Simulation summary

Formula	Space group	Method	Binding energy of the first direct exciton [eV]	Lowest bright exciton energy [eV]	n at 589 nm including e–h interaction	lab value
hcp argon	No. 194	HSE06+BSE	2.458	7.733	1.381	Ar (solid, Fm-3m): exciton binding energy 2.1 eV (Frenkel exciton, gap minus lowest exciton energy), refractive index 1.29 (at 488 nm, 60 K)